formula; space group; theory; volume of the unit cell [Å³]; number of atoms in the cell; volume per atom [Å³]
KNa2BiO4; I-42m; r²SCAN; 268.8; 16; 16.80